DFT results

Ba₃ZrSnPbO₉ in P3m1 was studied in PBEsol (remark: doubtful: the cell and its end members may not have kept one structure), where its alloy formation enthalpy from the P3̄m1 parent compounds Ba₃Zr₂PbO₉ and Ba₃Sn₂PbO₉ equals -12.40 meV/atom.